First-principles data

Crystal; Symmetry; Method; Result
monoclinic Rb2ZrF4Cl2; C2/m; GGA-PBEsol; "volume of the unit cell 403.8 Å³; number of atoms in the cell 18"
InI; Fm-3m; r²SCAN; volume of the unit cell (Z = 4) 339.5 Å³
monoclinic Sn2GeSe6; C2/m; PET-OMAD-S+D3(BJ) (machine-learned potential); "volume of the unit cell 404.7 Å³; number of atoms in the cell 18; volume per atom 22.48 Å³"
monoclinic Nb5In2; C2/m; r²SCAN; volume of the unit cell (14 atoms) 266.1 Å³
tetragonal Sr2PbSnO6; P4/mmm; GGA-PBEsol; volume of the unit cell (10 atoms) 142.9 Å³
tetragonal Mo2GeSi3; P4mm; GGA-PBEsol; "volume of the unit cell 81.90 Å³; number of formula units Z 1"
Ag2PbI4; C2/m; MS0; "volume of the unit cell (14 atoms) 551.1 Å³; volume per atom 39.37 Å³"
orthorhombic La4CoBi2; Cmmm; BEEF-vdW; "volume of the unit cell 442.7 Å³; number of formula units Z 2"
cubic In2Ge2O7; -; PBE0; "volume of the unit cell (88 atoms) 917.5 Å³; volume per atom 10.43 Å³"
tetragonal MgPt; P4/mmm; SCAN; "volume of the unit cell 29.77 Å³; number of formula units Z 1; volume per atom 14.88 Å³"
tetragonal In2PAs; P-4m2; PET-MAD-S 1.6+D3(BJ) (machine-learned potential); "volume of the unit cell 106.6 Å³; number of formula units Z 1"
rhombohedral K3Bi2InS6; R-3m; r2SCAN+rVV10; "volume of the unit cell (hexagonal axes) 928.1 Å³; number of formula units Z 3"
HgB2C8N8; P-3m1; optPBE-vdW; "volume of the unit cell 320.6 Å³; number of atoms in the cell 19"
orthorhombic LuCuS2; Pnma; r²SCAN; "volume of the unit cell 315.0 Å³; number of atoms in the cell 16"
tetragonal WGeSi; P4mm; DFT-LDA; volume of the unit cell (Z = 4) 167.4 Å³
monoclinic HfTiSe4; P2/m; optB88-vdW; "volume of the unit cell 145.1 Å³; number of formula units Z 1"